Ba₂HfSe₆Zr (Fm3̄m, No. 225) by r2SCAN+rVV10 -> hull distance 90 meV per atom, energy of cohesion 5.20 eV/atom, mass density 5.95 g/cm³, ΔHf (incl. SOC) -1.861 eV/atom
Ac₂LiS₆Sb (P2₁/c, No. 14) by DFT (r2SCAN) -> hull distance 31 meV per atom, energy of cohesion 4.48 eV/atom, mass density 5.43 g/cm³, ΔHf (incl. SOC) -1.582 eV/atom
AcCs₃O₈P₂ (P2₁/m, No. 11) by DFT (r2SCAN) -> hull distance 0.0 meV per atom, energy of cohesion 5.30 eV/atom, mass density 5.41 g/cm³, ΔHf (incl. SOC) -2.794 eV/atom
Na2ZnBe2O4 (C2/m) by DFT (r2SCAN) -> hull distance 64 meV per atom, energy of cohesion 4.63 eV/atom, mass density 3.61 g/cm³
MnO₁₂P₄ (P2₁/c, No. 14) by r2SCAN+U -> hull distance 41 meV per atom, mass density 3.02 g/cm³
LiPaRbS₃ (Cmcm, No. 63) by r2SCAN+rVV10 -> hull distance 0.0 meV per atom, energy of cohesion 4.87 eV/atom, mass density 4.52 g/cm³, ΔHf (incl. SOC) -1.777 eV/atom
Br₂Dy₂Ge (P3̄m1, No. 164) by r2SCAN+rVV10 (remark: 4f levels left out) -> hull distance 0.0 meV per atom, mass density 6.50 g/cm³
AuBr₂K (R3̄m, No. 166) by r2SCAN+rVV10 -> hull distance 153 meV per atom, energy of cohesion 2.85 eV/atom, mass density 3.92 g/cm³, ΔHf (incl. SOC) -0.906 eV/atom
Rb3Ac2ScS6 (C2/m) by r2SCAN+rVV10 -> hull distance 42 meV per atom, energy of cohesion 4.83 eV/atom, mass density 4.42 g/cm³, ΔHf (incl. SOC) -2.088 eV/atom
Rb4V3F10 (I4/mmm) by r2SCAN+U -> hull distance 0.0 meV per atom, mass density 4.25 g/cm³
BBi₃O₉Te (P6₃, No. 173) by DFT (r2SCAN) -> hull distance 0.0 meV per atom, energy of cohesion 4.47 eV/atom, mass density 7.67 g/cm³, ΔHf (incl. SOC) -1.439 eV/atom
CoOSeSr (P6₃mc, No. 186) by DFT (r2SCAN) -> hull distance 23 meV per atom, energy of cohesion 4.73 eV/atom, mass density 5.01 g/cm³
I₆In₂KRb₃ (C2/m, No. 12) by r2SCAN+rVV10 -> hull distance 31 meV per atom, energy of cohesion 2.73 eV/atom, mass density 3.93 g/cm³, ΔHf (incl. SOC) -1.265 eV/atom
Al₄BaEuO₈ (Imm2, No. 44) by DFT (r2SCAN) -> hull distance 0.0 meV per atom, energy of cohesion 6.27 eV/atom, mass density 4.52 g/cm³
saltonseaite (Cl₆K₃MnNa) by r2SCAN+U+rVV10 -> hull distance 0.0 meV per atom, mass density 2.39 g/cm³
C6H8CaN2O8S2 (P-1) by r2SCAN+rVV10 -> hull distance 143 meV per atom, energy of cohesion 4.83 eV/atom, mass density 1.99 g/cm³
C₅H₇N₃S (P2₁/c, No. 14) by r2SCAN+rVV10 -> hull distance 197 meV per atom, energy of cohesion 4.56 eV/atom, mass density 1.51 g/cm³
Cl₂CoH₆N₂ (C2/m, No. 12) by r2SCAN+U+rVV10 -> hull distance 0.0 meV per atom, mass density 2.33 g/cm³ [experiment: Cl2CoH6N2 (α): density = 2.097 g/cm³]
F₆KPuSn (P3, No. 143) by DFT (r2SCAN) -> hull distance 62 meV per atom, energy of cohesion 4.71 eV/atom, mass density 6.18 g/cm³, ΔHf (incl. SOC) -3.271 eV/atom
Au₂K₂Te₄U (C2/m, No. 12) by r2SCAN+rVV10 -> hull distance 25 meV per atom, energy of cohesion 3.67 eV/atom, mass density 7.29 g/cm³, ΔHf (incl. SOC) -0.830 eV/atom
Br₆CaKPr (P3̄1c, No. 163) by r2SCAN+rVV10 (remark: 4f levels left out) -> hull distance 48 meV per atom, mass density 3.52 g/cm³
Al₆O₁₂Sr₄Te (I4̄3m, No. 217) by DFT (r2SCAN) -> hull distance 0.0 meV per atom, energy of cohesion 6.06 eV/atom, mass density 3.33 g/cm³, ΔHf (incl. SOC) -3.225 eV/atom
Li2TlMnCl8 (P-1) by r2SCAN+U -> hull distance 35 meV per atom, mass density 3.27 g/cm³, ΔHf (incl. SOC) -1.353 eV/atom
CeCl₅H (C2/c, No. 15) by r2SCAN+rVV10 -> hull distance 85 meV per atom, energy of cohesion 3.63 eV/atom, mass density 2.88 g/cm³
Cs₃F₉NpRb₂ (P3̄m1, No. 164) by r2SCAN+U -> hull distance 56 meV per atom, mass density 4.26 g/cm³
dolomite-type B₂O₆SnSr by DFT (r2SCAN) -> hull distance 0.0 meV per atom, energy of cohesion 6.07 eV/atom, mass density 4.51 g/cm³, ΔHf (incl. SOC) -2.621 eV/atom
C₂FeLi₆O₁₄P₂V (Pm, No. 6) by r2SCAN+U -> hull distance 71 meV per atom, mass density 2.86 g/cm³
Br₆Li₃Na₂Tl (C2/m, No. 12) by r2SCAN+rVV10 -> hull distance 45 meV per atom, energy of cohesion 3.11 eV/atom, mass density 4.19 g/cm³, ΔHf (incl. SOC) -1.567 eV/atom
KGeH2 (P1) by DFT (r2SCAN) -> hull distance 13 meV per atom, energy of cohesion 2.54 eV/atom, mass density 2.40 g/cm³
PS₃Zr₃ (I4₁32, No. 214) by DFT (r2SCAN) -> hull distance 0.0 meV per atom, energy of cohesion 5.97 eV/atom, mass density 4.70 g/cm³
BaS₂Sn (P2₁/m, No. 11) by r2SCAN+rVV10 -> hull distance 97 meV per atom, energy of cohesion 4.39 eV/atom, mass density 4.62 g/cm³, ΔHf (incl. SOC) -1.428 eV/atom [experiment: BaS2Sn (orthorhombic): density = 4.586 g/cm³ (experimental)]
CsHg5Cl11 (C2/m) by r2SCAN+rVV10 -> hull distance 0.0 meV per atom, energy of cohesion 2.16 eV/atom, mass density 5.38 g/cm³, ΔHf (incl. SOC) -1.042 eV/atom